Computed values

r2SCAN gives Cu3Zn2V2O10 (space group P-3m1) a unit cell volume of 295.8 Å³ and a number of formula units Z of 1.